Computed values

According to r2SCAN with spin-orbit coupling in second variation, Ir3Mn5 (#65) has an orbital moment m_L of the most magnetic atom calculated with r²SCAN of 0.033 μ_B.